First-principles data

PBE+D3(BJ) gives a 2D form of monoclinic ordered Sn0.5Ge0.5Bi2Se4 (Cm, #8) (N = 2 layers) a cleavage energy of 0.47 J/m².
r2SCAN predicts that hexagonal Zr5Ir3Si (P6_3/mcm, #193) has a formation energy of -0.75 eV per atom.
PBEsol gives LaCuAl4Ge2 (P4/mmm) a magnetic moment of 0.00 μB per atom.
PET-OMAD-S (machine-learned potential) predicts that cubic lithium sulfide ([110]–[001] shear strain: +4.5%) has a lowest optical phonon at the zone centre (negative if imaginary) of 308.9 cm⁻¹.
r²SCAN+rVV10 gives tetragonal Ba3HfS5 (I4/mcm, #140) a density of 4.82 g/cm³, an energy above competing phases of 38 meV/atom and a cohesive energy of 5.47 eV/atom.
PBEsol gives CdZnO2 (P3m1) (+0.75% biaxial strain in the (10-10) plane) an energy relative to the unstrained cell of 0.640 meV/atom and a mean in-plane stress, positive in tension of 1.074 GPa.
In the lab, MgO (periclase, Fm-3m) shows a formation enthalpy of -601.2 kJ/mol (298 K). HSE06 gives h-magnesium oxide a formation energy of -2.75 eV per atom.
PET-OMAD-S (machine-learned potential) gives cubic ordered K0.25Na0.75Br (Pm-3m, #221) a transverse speed of sound in a polycrystal of 1.863 km/s and an elastic Debye temperature of 201.3 K.
r²SCAN+D4 gives monoclinic BiIBr2 (C2/m, #12) a density-of-states mass of the electrons of 1.16 mₑ, an electrons' least distance to the next band, among the states near their edge of 0.13 eV, an electron mass in the lightest direction of 0.27 mₑ, an electron mass in the heaviest direction of 3.10 mₑ, an electrons' distance to the next band at their edge of 0.27 eV and a density-of-states mass of the holes of 2.90 mₑ.
r2SCAN predicts that monoclinic Ni2CoSe4 (C2/m, #12) has a magnetic moment of 0.00 μB per atom.
r²SCAN+U predicts that orthorhombic FeGe3O8 (Cmmm, #65) has a volume of 9.2 Å³ per atom.
optB88-vdW gives a 2D form of ordered In0.5Ga0.5O (two monolayers in the same orientation, oxygen above oxygen) a binding energy of the two layers of 0.300 J/m².
PBE gives HgZnS2 (P3m1) a hole mass (harmonic mean over directions) of 0.263 m_e.
r2SCAN predicts that hexagonal PbP (P-6m2, #187) has a density of 5.84 g/cm³, an energy above competing phases of 47 meV/atom and a cohesive energy of 3.10 eV/atom.
PET-OMAD-S (machine-learned potential) gives cubic lithium aluminide (Fd-3m, #227) (in the unit cell of LiZn) a shear modulus (Hill average) of 43.77 GPa, a Young's modulus (Hill average) of 110.2 GPa, an elastic constant C11 of 105.0 GPa, an elastic constant C12 of 62.07 GPa, an elastic constant C44 of 70.27 GPa and a Poisson's ratio (Hill average) of 0.259.
r²SCAN+rVV10 gives orthorhombic LuS3 (Cmcm, #63) a density of 6.02 g/cm³, an energy above competing phases of 153 meV/atom, a cohesive energy of 4.76 eV/atom and a states at Fermi level of 0.15 per eV per atom.